Ti2Ni2GeSi [No. 31]; DFT (PBEsol); unit-cell volume (12 atoms) 159.4 Å³
RuPtNi4Si6 [No. 25]; OFR2; unit-cell volume (12 atoms) 146.3 Å³
MgSiO3 [No. 72]; rigid-ion Morse (force field); unit-cell volume (40 atoms) 571.1 Å³; volume per atom 14.28 Å³
Ag8Mo3O12(AsO4) [No. 115]; DFT (r2SCAN); unit cell volume 389.8 Å³; number of atoms in the cell 28
CaCuAl6 [No. 123]; LAK; conventional cell volume (8 atoms) 150.7 Å³
Sr2Mg4InGe3 [No. 115]; DFT (r2SCAN); unit-cell volume 243.1 Å³; number of atoms in the cell 10
InGa3As3P [No. 38]; MACE-MPA-0 (machine-learned potential); cell volume V (16 atoms) 392.3 Å³
MnCd [No. 221]; SevenNet-l3i5 (machine-learned potential); unit-cell volume (2 atoms) 35.49 Å³
MnRh6Co [No. 187]; MACE-MPA-0 (machine-learned potential); unit cell volume (8 atoms) 109.6 Å³
cubic K2TeBr6; DFT (PBE); volume of the unit cell (Z = 4) 1319 Å³
Sr2FeOsO6 [No. 225]; r2SCAN+U; unit cell volume (Z = 4) 489.2 Å³
Ag5SbS4 [No. 12]; DFT (r2SCAN); volume of the unit cell 402.7 Å³; number of atoms in the cell 20
K2TaNbO6 [Imm2]; DFT (r2SCAN); cell volume V 256.9 Å³; number of formula units Z 2
GaAl2P3 [No. 44]; PET-OMAD-S (machine-learned potential); conventional cell volume (12 atoms) 244.2 Å³
Sc4Se3S [No. 221]; PET-OMat-S (machine-learned potential); unit-cell volume 159.3 Å³; number of formula units Z 1
ZrV4N5 [No. 71]; DFT (PBEsol); cell volume 184.5 Å³; number of atoms in the cell 20
CaLa2Ir2 [Cmmm]; r2SCAN+rVV10; cell volume V (10 atoms) 272.0 Å³
Ni2MnGa [No. 225]; WC; volume of the conventional unit cell (16 atoms) 188.5 Å³
Ba2ZrSnSe6 [P4/mmm]; MACE-MPA-0 (machine-learned potential); unit cell volume 304.0 Å³; number of formula units Z 1; volume per atom 30.40 Å³
Ti3GeO8 [No. 10]; HSEsol; cell volume (12 atoms) 118.2 Å³
La5P4As [No. 71]; MS0; unit cell volume 564.0 Å³; number of formula units Z 2; volume per atom 28.20 Å³
Y2PtAu [No. 123]; hybrid DFT (HSE06); unit cell volume (4 atoms) 88.61 Å³
Sr3MnTi2O9 [No. 164]; r2SCAN+U; volume of the unit cell 174.0 Å³; number of atoms in the cell 15; volume per atom 11.60 Å³
K4Co3FeO8 [No. 81]; r2SCAN+U; conventional cell volume (Z = 1) 240.2 Å³
K4Li4SeSTe2 [No. 107]; DFT (r2SCAN); cell volume V (24 atoms) 636.1 Å³
Sr3Ca3HfO8 [No. 12]; hybrid DFT (HSE06); cell volume 479.1 Å³; number of formula units Z 2
In5ScN6 [No. 25]; DFT (r2SCAN); volume of the conventional unit cell 185.5 Å³; number of formula units Z 1
Al4N2AsSb [No. 25]; TM; unit cell volume 130.4 Å³; number of formula units Z 1
Sb4O2S2TeSe [No. 8]; r2SCAN+D3(BJ); unit cell volume (20 atoms) 477.2 Å³
NaNbSe2 [No. 194]; PET-OMAD-S (machine-learned potential); unit cell volume 159.9 Å³; number of atoms in the cell 8; volume per atom 19.99 Å³
Cd3SiO [Pm-3m]; DFT (PBE); unit cell volume (5 atoms) 97.87 Å³; volume per atom 19.57 Å³
SrLaAsTe [No. 160]; r2SCAN+rVV10; volume of the conventional unit cell (hexagonal axes) 396.6 Å³; number of formula units Z 3